First-principles data

Hg1 Ir8 W1 (space group I4/mmm); r2SCAN; formation energy per atom -0.1 eV/atom